When a SrSi/Si(111) Schottky contact, with Sn segregated at the interface is calculated with r²SCAN with HSE06 band edges (remark: this method failed its lab check), the electron injection barrier is 0.71 eV and the hole injection barrier is 0.41 eV.

We ran r²SCAN+U on gamma-sodium ferrite (remark: without LO-TO splitting) and found that its maximum zone-center phonon frequency (no LO-TO splitting) is 740 cm^-1.

We ran r2SCAN meta-GGA on Y2PdSn6 (Cmmm, #65) and found that its DOS(E_F) (with SOC) is 0.32 per eV per atom.

We ran r²SCAN+rVV10 on ordered Ta4.5Nb0.5Se0.5S1.5 (P4mm, #99) (remark: metallic, and in good metals electrons carry most of the heat) and found that its Pugh's ratio B/G is 1.85, its speed of longitudinal sound waves is 3.79 km s⁻¹, its shear-wave speed c_s is 2.13 km s⁻¹, its average elastic wave velocity v_m is 2.37 km s⁻¹, its T_Debye is 272 K and its lower limit of lattice thermal conductivity is 0.67 W/(m K).